DFT results

1. VTaS4 in Pnc2, No. 30: PBEsol+DMFT electronic heat capacity coefficient γ 25.350 mJ/(mol K²)
2. NbCuTe2 in P2_1/m, No. 11: PBEsol+DMFT electronic heat capacity coefficient γ 4.028 mJ/(mol K²)
3. RhPt2Ga2 in P-3m1, No. 164: PBEsol+DMFT electronic heat capacity coefficient γ 2.435 mJ/(mol K²)
4. RuRhCo in I4mm, No. 107: PBEsol+DMFT electronic heat capacity coefficient γ 13.878 mJ/(mol K²)
5. Mo4Rh2Ir3 in C2/m: DFT (r2SCAN) energy above hull 85 meV/atom, cohesive energy 6.31 eV/atom, states at Fermi level 0.75 per eV per atom, unenhanced Sommerfeld coefficient 15.84 mJ/(mol K²), density 14.72 g/cm³, formation energy with spin-orbit coupling -0.230 eV/atom
6. Sm5Ir2Bi in I4/mcm: r²SCAN, quasi-harmonic to first order, at constant pressure, with the electrons' part, if any heat capacity at constant pressure at 300 K by r2SCAN 205.6 J/(mol K)
7. Y2ScAg in P4/mmm, No. 123: DFT (r2SCAN) energy above hull 58 meV/atom, cohesive energy 3.89 eV/atom, states at Fermi level 0.95 per eV per atom, unenhanced Sommerfeld coefficient 8.96 mJ/(mol K²), density 5.12 g/cm³
8. calcium hydride bromide (CaHBr) in P4/nmm, No. 129: r²SCAN+rVV10 vibrational entropy (50 K) 9.0 J/(mol K), vibrational entropy (100 K) 27.9 J/(mol K), vibrational entropy (200 K) 56.7 J/(mol K), vibrational entropy (298 K) 76.5 J/(mol K), vibrational entropy (600 K) 118.5 J/(mol K), vibrational entropy (1000 K) 153.6 J/(mol K)